Crystal & Symmetry & Functional & Result \\
\hline
Ba2Zn2F9 & Pnma & r²SCAN & conventional cell volume 735.8 Å³; number of atoms in the cell 52; volume per atom 14.15 Å³ \\
GeSSe & P-3m1 & r2SCAN+rVV10 & cell volume V (Z = 2) 128.4 Å³ \\
Be2Si2BiAs3 & C2, No. 5 & SevenNet-l3i5 (machine-learned potential) & unit cell volume 341.5 Å³; number of atoms in the cell 16 \\
Al4PtNiIr4Mn2Nb4 & I-42m, No. 121 & MACE-MPA-0 (machine-learned potential) & volume of the conventional unit cell 470.9 Å³; number of atoms in the cell 32 \\
PdNiSi2 & Pmc2_1, No. 26 & r2SCAN+rVV10 & conventional cell volume (8 atoms) 105.7 Å³ \\
NaMoIn2F6 & Fm-3m & r²SCAN & unit cell volume 635.5 Å³; number of atoms in the cell 40 \\
Fe4CoNi3 & I4/mmm & GGA-PBEsol & cell volume V (Z = 2) 171.9 Å³ \\
ZrSc4N5 & I4/m, No. 87 & PET-MAD-S 1.6 (machine-learned potential) & unit cell volume 229.0 Å³; number of formula units Z 2 \\
Hf6CN2 & P-31m, No. 162 & r²SCAN & unit-cell volume 142.1 Å³; number of atoms in the cell 9 \\
Cd5ZnRu & Immm, No. 71 & GGA-PBEsol & unit cell volume 269.0 Å³; number of formula units Z 2; volume per atom 19.21 Å³ \\
Zr10CrW & P-1 & PET-OMat-S (machine-learned potential) & unit cell volume 258.6 Å³; number of formula units Z 1; volume per atom 21.55 Å³ \\
CuTiF6 (copper(II) hexafluorotitanate) & P-1, No. 2 & r2SCAN+U & volume of the unit cell (8 atoms) 101.2 Å³; volume per atom 12.65 Å³ \\